[GW (G0W0 from r2SCAN)] InLuPbS₄ (Pnma, no. 62), start: r²SCAN: calculated band gap = 2.5 eV
[r2SCAN meta-GGA] NaY(TeO3)2 (P21/c): calculated band gap = 3.8 eV
[HSE06 hybrid DFT] Cs2MgHgF6 (Fm-3m): calculated band gap = 5.2 eV
[HSE06 hybrid DFT] PbNa₂TeO₆ (R3̄, no. 148): calculated band gap = 1.9 eV